First-principles data

According to r2SCAN+D3(BJ)+SOC, the (111) surface plane of Fr2PdBr6 (#225) (12.4-Å-thick slab) (remark: doubtful: it includes the strain energy of another functional's geometry) has a surface energy σ of 0.1 J/m^2.
At the r2SCAN meta-GGA level, Ta3NbS6 (P6322) shows an abs(C_Q) for S of 3.53 MHz and a maximum sulfur nuclear quadrupole resonance (NQR) frequency of 1.78 MHz.